Computed values

compound; symmetry; system; method; remark; result
LaCu2Zn2; I4/mmm; -; r2SCAN meta-GGA; -; resistivity times mean free path along worst axis 11.2 ×10⁻¹⁶ Ω m²
defect chalcopyrite HgAl2Se4; -; F_Se, at the defect's most favorable μ limit; r²SCAN with HSE06 band edges; -; formation energy with Fermi level in mid gap 1.00 eV
MnCo3Ga4; #123; -; r2SCAN meta-GGA; -; "elastic constant (C11) 200 GPa; elastic constant (C12) 119 GPa; elastic constant (C13) 121 GPa; elastic constant (C33) 198 GPa; elastic constant (C44) 104 GPa; elastic constant (C66) 114 GPa"
Cu2NpBr6; #14; -; r²SCAN+rVV10; -; "energy above hull 17 meV/atom; cohesive energy 3.53 eV/atom; density 5.38 g/cm³; formation energy with spin-orbit coupling -1.071 eV/atom"
ZrPtAl; #194; -; EAM (force field); -; bulk modulus 127 GPa
AgIn3; #221; neutral V_In (10-fold site), supercell size: 24 atoms; DFT (PBEsol); doubtful; density of states within about 0.4 eV of the Fermi level 0.390 states/eV per atom
FeB2; #62; -; r2SCAN meta-GGA; -; "vibrational free energy (50 K) 93 meV/atom; vibrational free energy (100 K) 93 meV/atom; vibrational free energy (200 K) 90 meV/atom; vibrational free energy (298 K) 82 meV/atom; vibrational free energy (600 K) 28 meV/atom; vibrational free energy (1000 K) -97 meV/atom"
cubic SiC2N4(110) on a cubic AlP(110) substrate; -; -; r²SCAN+rVV10; -; "work of separation 0.772 J/m²; shortest distance across 1.94 Å; interface dipole -0.474 eV"
LuBiO2; #166; -; r²SCAN + SOC; The undoped crystal's own electrons and holes change the coefficient by 10 μV/K or more up to 10²¹ per cm³ at 300 K, up to 10²¹ at 600 K and up to 10²¹ at 900 K, and the second set's often at heavier doping and lower temperature too. Those values, of which some even have their sign reversed, hang on the overlap, and on giving electrons and holes the same relaxation time. r2SCAN can close a real gap. HSE06 gives these bands no gap; "undoped carriers of each sign (300 K) 5.4e+21 per cm³; undoped carriers of each sign (600 K) 5.4e+21 per cm³; undoped carriers of each sign (900 K) 5.4e+21 per cm³"
Rb2MnPo2S6; #193; -; r²SCAN+rVV10; -; site moments (Mn) 4.40 μB
Ti6Si2B; #189; single iron impurity atom; r2SCAN meta-GGA; it replaces Ti; "heat of solution at saturation 0.94 eV; change of volume -6.7 Å³ per solute atom; solute moment 2.5 μB"
CoPtSi; #216; in the IrPtSi lattice; r²SCAN+SOC; -; "density of states within about 0.2 eV of the Fermi level 0.493 states/eV per atom; largest spin moment on one atom 0.590 μB; largest orbital moment on one atom, in size 0.005 μB"
Ca3AsCl3; #221; electrons in the conduction band; r²SCAN + SOC; -; "Seebeck coefficient at 600 K (doping 1e+18 per cm³) -625 μV/K; Seebeck coefficient at 600 K (doping 1e+19 per cm³) -428 μV/K; Seebeck coefficient at 600 K (doping 1e+20 per cm³) -236 μV/K; Seebeck coefficient at 600 K (doping 1e+21 per cm³) -86 μV/K"
Ca2IrGaO6; #12; -; DFT (PBEsol); -; "reflectance at 589 nm 22.52 %; refractive index at 589 nm 2.294; extinction coefficient at 589 nm 0.996; refractive index at 193 nm 2.083; extinction coefficient at 193 nm 1.070"
Rb2Pt3Se2S2; #65; 2/2 superlattice; PET-OMat-S (machine-learned potential); -; "shear modulus (Hill average) 5.29 GPa; Young's modulus (Hill average) 14.61 GPa; Poisson's ratio (Hill average) 0.380; longitudinal speed of sound in a polycrystal 2.057 km/s; transverse speed of sound in a polycrystal 0.904 km/s; elastic Debye temperature 100.2 K"
TiInO3; P-1; random alloy; HSE06 hybrid DFT; -; theoretical band gap 1.32 eV
NbP2Se8; P-4n2; -; r²SCAN+rVV10; -; mean electron effective mass 2.20 electron masses
Si(CN2)2; #224; V_N, atomic chemical potentials pinned by the products of host decomposition; r²SCAN with HSE06 band edges; "The perfect crystal gains by a distortion that a defect or a carrier set off in another calculation, so it is probably unstable at 0 K, and these numbers are for the undistorted form; From another starting structure this defect rearranged the whole cell, so a lower form exists, its energies are upper limits, and its levels may be wrong"; "formation energy with Fermi level at valence band top (charge +1) -0.02 eV; formation energy with Fermi level at valence band top (charge 0) 2.88 eV; formation energy with Fermi level at valence band top (charge -1) 7.03 eV"
Zr2ZnAl2; #12; -; r2SCAN meta-GGA; metallic, and in good metals electrons carry most of the heat; "bulk over shear modulus 1.80; longitudinal sound speed 6.04 km/s; transverse sound speed 3.41 km/s; mean sound speed 3.79 km/s; Debye temperature 427 K; minimum lattice thermal conductivity 1.0 W/(m K)"
CeGdCu2O2Se2; P4mm; -; r2SCAN meta-GGA; -; "energy above hull 27 meV/atom; cohesive energy 5.47 eV/atom; density 7.42 g/cm³"
C11H18O3S2; #5; -; r²SCAN+rVV10; -; "electrons per atom (filled shells, S 3p) 4.1; band centre from the valence band top (filled shells, S 3p) -2.16 eV"
LuHfPd2; #6; -; DFT (PBEsol); -; "density of states within about 0.4 eV of the Fermi level 0.602 states/eV per atom; energy of mixing from LuPd and HfPd in the Cmcm structure 18.40 meV/atom"
PbP2O6; #14; -; r2SCAN meta-GGA; -; "electron density of states mass 1.6 m_e; effective density of conduction states at 300 K 4.9e+19 per cm³; distance to the next conduction band 0.00 eV; hole mass 9.9 m_e; hole density of states mass 10 m_e; effective density of valence states at 300 K 8.5e+20 per cm³"
baddeleyite (ZrO2); -; Mg_Zr-Ge_Zr complex; PBE0; -; "binding energy (positive if they attract) (Ge_Zr(0) + Mg_Zr(-2) → Ge_Zr–Mg_Zr(-2)) 0.23 eV; binding energy (positive if they attract) (Ge_Zr(-2) + Mg_Zr(-2) → Ge_Zr–Mg_Zr(-4)) -0.37 eV"
TiP–GaSb(100) interface; -; -; r²SCAN with HSE06 band edges; this method failed its lab check; "electron barrier 0.42 eV; hole barrier 0.12 eV"
MgB9N; #166; C_N, at the defect's most favorable μ limit; r²SCAN with HSE06 band edges; -; formation energy with Fermi level in mid gap 0.25 eV
(0 0 1)-oriented La15GdO24 surface; #5; terminated by La4O6 over LaO3, from the bulk band edges; r2SCAN meta-GGA; -; surface electron affinity 0.50 eV
GaSnSb; #186; -; r²SCAN+rVV10; -; bulk modulus 50 GPa
Fr4Sr3F10; #139; -; r2SCAN meta-GGA; -; "nearest neighbours (Sr–F) 2.39 Å; nearest neighbours (Fr–F) 2.96 Å"
Co3PtGeSi3; #146; -; PET-OMat-S (machine-learned potential); -; lowest optical phonon at the zone centre (negative if imaginary) 91.00 cm⁻¹
La6InSn; #123; -; r2SCAN meta-GGA; -; mean interband ε2 from 800 to 2500 nm 44
Sc3SnO; P4/mbm; -; Eliashberg theory (on r²SCAN's linear response, with PBEsol's spin-orbit correction); -; "Sommerfeld coefficient γ in r2SCAN, with any correction for spin-orbit coupling 9.23 mJ/(mol K²); superconducting temperature by anisotropic Eliashberg theory in r2SCAN, with any correction for spin-orbit coupling 0.1 K; electron-phonon coupling λ 0.34; superconducting temperature by isotropic Eliashberg theory in r2SCAN, with any correction for spin-orbit coupling 0.0 K; product of λ and the phonons' mean square energy in r2SCAN, with any correction for spin-orbit coupling 224 meV²; logarithmic mean energy of the phonons that couple in r2SCAN, with any correction for spin-orbit coupling 20.4 meV"